DFT results

## copper antimony disulfide (Pnma)
PET-OMat-S (machine-learned potential) results
cell volume V: 339.4 Å³
number of formula units Z: 4
volume per atom: 21.21 Å³

## BaBiAs (P21/m)
r2SCAN+rVV10 results
cell volume V: 202.3 Å³
number of formula units Z: 2
volume per atom: 33.71 Å³

## Zr2PdNiCu2In2 (P-4m2)
HSE12s results
unit cell volume: 132.1 Å³
number of formula units Z: 1

## trinickel boride (Pnma)
DFT-r2SCAN results
volume of the conventional unit cell: 146.2 Å³
number of formula units Z: 4
volume per atom: 9.140 Å³